{"compound": "Ru₅Pt₄", "space_group": "I4/mmm", "system": "uniaxial [110] strain of +3%, laterally clamped", "method": "PBEsol+DMFT", "max. long-lived d moment (PM state) [Bohr magnetons]": 0.172, "largest unscreened (instantaneous) d-shell local moment [Bohr magnetons]": 1.610, "quasiparticle mass enhancement": 1.184}